DFT results

orthorhombic Ni1 Rh2 Zr3 [Cmmm]; r²SCAN; elastic constant C44 37.0 GPa; elastic constant C55 39.4 GPa; elastic constant C66 25.1 GPa